DFT results

amorphous Ge16Te50S34 by r2SCAN+rVV10 (remark: a learned potential made the glass; the alloy has partly unmixed) => mean Born effective charge of germanium 2.88 e, mean Born effective charge of sulfur -1.62 e, mean Born effective charge of tellurium 0.17 e
Mg8Pd2Au (C2/m) by r²SCAN => mean Bader effective charge Q_B of Mg 1.44 e, mean Bader effective charge Q_B of Pd -3.93 e, mean Bader effective charge Q_B of Au -3.68 e
AgHg2BSe4 (I-4), holes by HSE06+SOC => Seebeck coefficient S at T = 900 K and doping concentration 1e+18 cm⁻³ 40 μV K⁻¹, Seebeck coefficient S at T = 900 K and doping concentration 1e+19 cm⁻³ 491 μV K⁻¹, Seebeck coefficient S at T = 900 K and doping concentration 1e+20 cm⁻³ 325 μV K⁻¹, Seebeck coefficient S at T = 900 K and doping concentration 1e+21 cm⁻³ 164 μV K⁻¹
TiSn2S5Se (P3m1) by mTASK => theoretical minimum vertical band gap 0.924 eV
ZrNiCuSi2 (I-4m2) by SG4 => density of states N(E) averaged over approximately E_F ± 0.2 eV 0.278 states/eV per atom
KGeH3 (potassium germyl) (P21/m), point defect V(H), crystallographic site 2e, x/a = 0.72, y/b = 0.25, z/c = 0.84 by r2SCAN with HSE06 band edges (remark: From another starting structure this defect rearranged the whole cell, so a lower form exists, its energies are upper limits, and its levels may be wrong) => (+/0) thermodynamic transition level above the valence band edge 0.77 eV, (+/0) thermodynamic transition level below the conduction band edge 2.34 eV, (0/−) thermodynamic transition level above the valence band edge 2.20 eV, (0/−) thermodynamic transition level below the conduction band edge 0.92 eV
Ti4Rh7Si6 (Im-3m) by r²SCAN => free-carrier plasma energy without interband screening 1.86 eV, lowest plasmon energy 20.45 eV, solar absorptance of an opaque sample 46 %, daylight transmittance of a 10 nm film 17 %, average interband contribution to Im(ε) in the 800–2500 nm range 23
Heusler Fe2GaV by LDA => lowest q = 0 optical phonon frequency ν_opt (minus sign if imaginary) 218.4 cm^-1
BaCl2F8 (I-4) by r²SCAN => effective mass of electrons in the (001) plane 6.4 m₀, c-axis electron effective mass 8.9 m₀
NbNiSe3 (P21/m) by r2SCAN+rVV10 => lightness in the CIE L*a*b* color space 69, a* value 5, b* value 3, CIELAB chroma C* 6
Cs2TcO3F3 (P63mc) by r2SCAN+rVV10 => E_ST(h⁺) 1.06 eV, hole polaron level above the VBM 2.56 eV
tetragonal ZnGa2S4(100) with a cubic HfW2(100) overlayer by r2SCAN+rVV10 with HSE06 band edges (remark: this method failed a lab check: a barrier's change between two metals on one substrate) => n-SBH 1.37 eV, p-SBH 2.20 eV
Co2Ti10N5I3 (P-4m2), wavelength: 555, thickness: 200 by PBEsol, for the best-conducting or the mean polarisation (remark: above a zero of ε1 at 2.17 eV that is too damped to count) => lowest plasmon energy (best-conducting or mean polarization) 15.94 eV
MnCuAs (copper manganese arsenide) (Pnma) by r2SCAN shifted to the HSE06 gap => theoretical excess of the optical onset over the energy gap 0.27 eV, direct absorption onset at α = 10 μm⁻¹ 1.06 eV, absorption coefficient at 589 nm from direct transitions 61 per μm, maximum theoretical PV efficiency for a 0.5-micrometer-thick absorber (direct absorption only) 7.3 %
Cu3Al14S24 (Cm) by r²SCAN => Cu 3d projected DOS at the Fermi level (states/eV per Cu atom) 0.87, Al 3p projected DOS at the Fermi level (states/eV per Al atom) 0.011, S 3p projected DOS at the Fermi level (states/eV per S atom) 0.22
arsenopyrite-type rhodium diphosphide (P21/c), n-type carriers by r2SCAN+SOC (remark: The undoped crystal's own electrons and holes change the coefficient by 10 μV/K or more up to 10¹⁹ per cm³ at 600 K and up to 10²⁰ at 900 K, and the second set's often at heavier doping and lower temperature too. Those values, of which some even have their sign reversed, hang on the gap, and on giving electrons and holes the same relaxation time. r2SCAN usually makes a gap too narrow. HSE06 gives these bands a gap of 0.81 eV) => maximum PF/τ at 300 K with a Seebeck coefficient of at least 100 μV/K in magnitude 8.0 ×10¹⁰ W/(m K² s)